DFT results

Formula & Symmetry & Theory & Assured density-of-states mass of the electrons in HSE06 [mₑ] \\
\hline
Zn2GeSe4 & I-42m & a calculation of masses (PBEsol's bands fitted to HSE06's, with spin-orbit coupling) & 0.24 \\